ordered AlP$_{0.25}$Sb$_{0.75}$ (space group Cm, monoclinic) by PET-OMat-S (machine-learned potential) -> conventional cell volume (16 atoms) 443.8 Å³